DFT results

Bi2Ga2Cr2O9 in No. 55 was studied in r²SCAN+U, where its magnitude of the Cr spin magnetic moment with spin-orbit coupling equals 2.39 Bohr magnetons.
Within r2SCAN, VRuIrGa in F-43m is found to have a magnitude of the V spin magnetic moment with spin-orbit coupling of 1.03 Bohr magnetons and a net spin moment μS from a spin-orbit calculation of 1.00 μB per formula unit.
NaTiSnCl6 in No. 15 was studied in r²SCAN+U+rVV10, where its magnitude of the Ti spin magnetic moment with spin-orbit coupling equals 0.83 Bohr magnetons.
CrSnTaO6 in No. 163 was studied in r²SCAN+U, where its magnitude of the Cr spin magnetic moment with spin-orbit coupling equals 2.50 Bohr magnetons.
Within r²SCAN+rVV10, Cs4CmO4 in No. 12 is found to have a size of the spin moment μS per curium atom with spin-orbit interaction included of 5.34 Bohr magnetons.
Na3Y2PuS6 in No. 12 was studied in r2SCAN, where its magnitude of the Pu spin magnetic moment with spin-orbit coupling equals 4.55 Bohr magnetons and its net spin moment μS from a spin-orbit calculation equals 4.86 μB per formula unit.
Sc2Mn2Sn2C in C2/m was studied in r2SCAN, where its magnitude of the Mn spin magnetic moment with spin-orbit coupling equals 2.88 Bohr magnetons.
Ca3MnTa3N8 in No. 166 was studied in r2SCAN, where its magnitude of the Mn spin magnetic moment with spin-orbit coupling equals 2.71 Bohr magnetons.
Within r²SCAN+rVV10, Cs2Au2PaTe4 in No. 12 is found to have a magnitude of the Pa spin magnetic moment with spin-orbit coupling of 0.95 Bohr magnetons.
Within r²SCAN+U, Cr2Ti3Sb(PO4)6 in No. 1 is found to have a magnitude of the Cr spin magnetic moment with spin-orbit coupling of 3.19 Bohr magnetons and a net spin moment μS from a spin-orbit calculation of 7.00 μB per formula unit.
Sc2HfCo2 in No. 65 was studied in r2SCAN, where its magnitude of the Sc spin magnetic moment with spin-orbit coupling equals 0.20 Bohr magnetons, its magnitude of the Hf spin magnetic moment with spin-orbit coupling equals 0.21 Bohr magnetons and its magnitude of the Co spin magnetic moment with spin-orbit coupling equals 1.28 Bohr magnetons.
Within r2SCAN, Hf2NiZn in No. 123 is found to have a magnitude of the Hf spin magnetic moment with spin-orbit coupling of 0.21 Bohr magnetons and a magnitude of the Ni spin magnetic moment with spin-orbit coupling of 0.44 Bohr magnetons.
PtAu2F8 in No. 14 was studied in r2SCAN, where its magnitude of the Au spin magnetic moment with spin-orbit coupling equals 0.48 Bohr magnetons and its net spin moment μS from a spin-orbit calculation equals 1.89 μB per formula unit.
Within r²SCAN+U, LiPbMnCl6 in No. 163 is found to have a magnitude of the Mn spin magnetic moment with spin-orbit coupling of 4.07 Bohr magnetons and a net spin moment μS from a spin-orbit calculation of 4.00 μB per formula unit.
Within r2SCAN, EuRuSn3 in No. 223 is found to have a magnitude of the Ru spin magnetic moment with spin-orbit coupling of 0.15 Bohr magnetons and a net spin moment μS from a spin-orbit calculation of 6.68 μB per formula unit.
Within r²SCAN+U, FeSbO4 in Cmmm is found to have a magnitude of the Fe spin magnetic moment with spin-orbit coupling of 4.03 Bohr magnetons.
Hf3NbSe8 in No. 166 was studied in r²SCAN+rVV10, where its magnitude of the Nb spin magnetic moment with spin-orbit coupling equals 0.29 Bohr magnetons.
Within r2SCAN, Ti2VCoIr2Al2 in P-4m2 is found to have a magnitude of the V spin magnetic moment with spin-orbit coupling of 2.10 Bohr magnetons, a magnitude of the Co spin magnetic moment with spin-orbit coupling of 1.47 Bohr magnetons and a net spin moment μS from a spin-orbit calculation of 4.01 μB per formula unit.
MnGa2SbO8 in No. 65 was studied in r²SCAN+U, where its magnitude of the Mn spin magnetic moment with spin-orbit coupling equals 2.56 Bohr magnetons and its net spin moment μS from a spin-orbit calculation equals 2.00 μB per formula unit.
Within r2SCAN, ScCoPtAl in No. 216 is found to have a magnitude of the Co spin magnetic moment with spin-orbit coupling of 1.53 Bohr magnetons.
Hf3CoAl3Si2 in No. 189 was studied in r2SCAN, where its magnitude of the Co spin magnetic moment with spin-orbit coupling equals 0.78 Bohr magnetons and its net spin moment μS from a spin-orbit calculation equals 1.14 μB per formula unit.
Pb4Cu(SO4)2(OH)6 in P-1 was studied in r²SCAN+U, where its magnitude of the Cu spin magnetic moment with spin-orbit coupling equals 0.73 Bohr magnetons and its net spin moment μS from a spin-orbit calculation equals 1.00 μB per formula unit.
Within r2SCAN, Rh2HfIn in No. 225 is found to have a magnitude of the Rh spin magnetic moment with spin-orbit coupling of 0.16 Bohr magnetons and a net spin moment μS from a spin-orbit calculation of 0.34 μB per formula unit.
Within r²SCAN+rVV10, K4CeAc3S8 in No. 166 is found to have a magnitude of the Ce spin magnetic moment with spin-orbit coupling of 0.99 Bohr magnetons and a net spin moment μS from a spin-orbit calculation of 0.99 μB per formula unit.